Computed values

Bi$_{2}$SnTe$_{4}$ (R$\bar{3}$m) (temperature: 600, bands: hse06) was studied in Boltzmann transport with scattering in proportion to the density of states (r2SCAN's bands fitted to HSE06's, with spin-orbit coupling), where its Seebeck coefficient α (no doping, 600 K, 1/τ ∝ DOS) equals -9 uV/K.